formula, symmetry, system, theory, remark, result
MgY₂ScC, "P4/mmm, tetragonal", "neutral Mg-on-Sc antisite, supercell of 40 atoms", HISS, -, density of states within about 0.4 eV of the Fermi energy 0.591 states/eV per atom
Ag2MnF5, C2/c, -, r2SCAN+U, -, B/G 3.68; speed of longitudinal sound waves 3.81 km s⁻¹; sound velocity vT (shear mode) 1.70 km s⁻¹; average acoustic velocity 1.92 km s⁻¹; Debye temperature (ΘD) 238 K; lower limit of lattice thermal conductivity 0.70 W/(m·K)
ScSbSe₂Te, -, "neutral Se vacancy (next to 2 Sb and 1 Sc) in a sheet, supercell of 30 atoms", LDA, doubtful, ionization energy 4.66 eV
Si3GeC6, Cm, -1.5% biaxial strain in the (100) plane, GGA-PBEsol, -, minimum optical phonon frequency ω_min at the Γ point (imaginary modes negative) 159.9 1/cm
Hf₂NbRu₅B₂, "P4/mbm, tetragonal", -, r²SCAN, -, 400–700 nm absorption cross section per volume of a sphere in water in the small-particle limit 6.7 μm²/μm³; 700–1350 nm absorption cross section per volume of a sphere in water in the small-particle limit 2.2 μm²/μm³
K₂Fe₂(SO₄)₃, "P2₁2₁2₁, orthorhombic", -, r2SCAN+U, -, calculated bandgap energy 3.31 eV
LaPSe, "Pnma, orthorhombic", -, r2SCAN+rVV10, -, shortest P–P distance 2.24 angstrom; minimum lanthanum–selenium bond distance d_min 2.97 angstrom
SrAu₆Si, "R3̄m, rhombohedral", -, r²SCAN, -, DOS(EF) 0.38 per eV per atom
CeHCl₂, "P6₃/mmc, hexagonal", -, r2SCAN+rVV10, -, magnetic moment per atom 0.00 μ_B/atom
In6S7, P21/m, electrons, HSE06+SOC, -, Seebeck coefficient at 900 K and a carrier concentration of 1e+18 cm⁻³ -499 μV K⁻¹; Seebeck coefficient at 900 K and a carrier concentration of 1e+19 cm⁻³ -409 μV K⁻¹; Seebeck coefficient at 900 K and a carrier concentration of 1e+20 cm⁻³ -227 μV K⁻¹; Seebeck coefficient at 900 K and a carrier concentration of 1e+21 cm⁻³ -77 μV K⁻¹
Sc4CCl6, Pbam, -, r²SCAN, -, bare Drude plasma energy 1.88 eV; lowest of the three principal unscreened plasma energies 0.77 eV; lowest bulk plasmon energy 1.40 eV; spectral width of the transmission window above the plasmon 0.58 eV; solar absorptance of an opaque sample 76 %; VLT (10 nm film) 61 %
La2Au3Al, Pmm2, -, r²SCAN, -, imaginary dielectric function ε2 (interband only) at 3 eV 6.7; imaginary dielectric function ε2 (interband only) at 5 eV 7.2
PtSi₃As₂, "P1, triclinic", -, r²SCAN, -, wavenumber of the highest-lying longitudinal polar phonon 465 1/cm
Ge₂TeS₃, "C2, monoclinic", -, GGA-PBEsol, -, electron effective mass 0.53 m₀
elpasolite Cs₂NaScBr₆, "Fm3̄m, cubic", -, r2SCAN+rVV10, -, minimum scandium–bromine bond distance d_min 2.64 angstrom; minimum sodium–bromine bond distance d_min 2.85 angstrom; minimum cesium–bromine bond distance d_min 3.88 angstrom
BaPd₂Cu₃, "P6/mmm, hexagonal", using the BaNi₂Cu₃ cell parameters, WC, -, density of states within about 0.2 eV of the Fermi energy 0.276 states/eV per atom
3R-copper indium oxide, -, -, HSE06 with spin-orbit coupling, -, DOS effective mass of electrons in the n region 0.47 m₀; calculated difference between the lowest direct and fundamental band gaps (E_dir − Eg) 0.92 eV
SrCaCu₃, "Cmcm, orthorhombic", -, r²SCAN, -, CIELAB lightness 81; CIELAB red-green coordinate a* -1; CIELAB b* 8; chroma C* 8
CoGaCrO₄, "P4₁22, tetragonal", -, r2SCAN+U, -, bulk modulus B0 194 GPa
Sc₂Pd₆B, "R3̄m, rhombohedral", -, r²SCAN, -, elastic stiffness constant C11 251 GPa; elastic stiffness constant C12 131 GPa; elastic stiffness constant C13 129 GPa; elastic stiffness constant C33 219 GPa; elastic stiffness constant C44 22.8 GPa; elastic stiffness constant C14 -12.5 GPa
GdLuCu₂Ge₂, "P3m1, trigonal", -, r²SCAN, -, Ge 4p electron count per atom (filled states) 3.3; normalized first moment of the occupied Ge 4p projected density of states about EF -2.94 eV
Rb₄Ce₃SbSe₈, "R3̄m, rhombohedral", -, r2SCAN+rVV10, -, electric field gradient (EFG) Vzz at antimony nuclei -3.23 ×10²¹ V/m²; antimony electric field gradient (EFG) asymmetry parameter 0.00; Sb quadrupolar coupling magnitude 42.5 MHz; highest Sb NQR frequency 12.7 MHz
Ga₆Al₂Se₅S₃, "P3m1, trigonal", -, HSE06+D3, -, mean atomic volume 23.9 Å³ per atom
Cd₂SnAs₄, "Pnma, orthorhombic", "(1 0 1)-oriented surface, Cd₂As-terminated, with As beneath, from the bulk band edges", HSE06, -, CBM depth below vacuum 3.93 eV
Pu₃Cd, "P4mm, tetragonal", -, GGA-PBEsol, -, magnetic moment per atom 0.00 μ_B/atom
Cd₃Nb gate electrode on amorphous Al₂O₃, -, -, r2SCAN with HSE06 band edges, a learned potential made the glass; doubtful, EF − Ev at the interface 4.467 eV
MnPt₆Cu, "P4/mmm, tetragonal", -, r²SCAN, -, magnetic moment per atom 0.00 μ_B/atom
AlGa₃AsSb₃, "Pmm2, orthorhombic", -, r²SCAN, -, electron effective mass 0.13 m₀
NaCaPS4, P21/m, -, r²SCAN, -, energy offset between the first and second valence bands 0.08 eV
LaV₂O₆(IO₃), "Pbcm, orthorhombic", "O self-interstitial, chemical potentials set by the host's decomposition products", r2SCAN with HSE06 band edges, further charges may be stable, ΔEf(q = -2) with the Fermi energy at the VBM 6.61 eV
BaAgAuSb₂, "I4̄m2, tetragonal", -, r2SCAN+rVV10, -, average partial charge on barium by Bader partitioning 1.34 e; average partial charge on silver by Bader partitioning -0.14 e; average partial charge on gold by Bader partitioning -0.68 e; average partial charge on antimony by Bader partitioning -0.26 e
Ba₂Ca₂Sb₂Se, "I4/mmm, tetragonal", -, r2SCAN+rVV10, -, calculated min. direct gap 0.86 eV; calculated band gap with SOC 0.66 eV